Formula, Symmetry, Method, Result
rock-salt zirconium mononitride, -, DFT-PBEsol, cell volume V (8 atoms) 94.32 Å³
La6RuIn2, P-62m, DFT-r2SCAN, volume of the conventional unit cell (Z = 1) 286.7 Å³
(SBr2)(POBr3), P1, r2SCAN+D4, volume of the unit cell 246.6 Å³; number of formula units Z 1
Nb13V3, Amm2, DFT-r2SCAN, unit cell volume (Z = 2) 556.8 Å³
Cu2MnZrS4, Fmm2, DFT-r2SCAN, unit cell volume 649.7 Å³; number of atoms in the cell 32
Yb2PdAuSb2, P-4m2, mBEEF, unit cell volume 142.1 Å³; number of atoms in the cell 6
LaZnAl2Si, I4mm, DFT-r2SCAN, unit cell volume (Z = 2) 193.9 Å³; volume per atom 19.39 Å³
Cu2WO4, Fmm2, DFT-r2SCAN, unit cell volume 369.0 Å³; number of formula units Z 4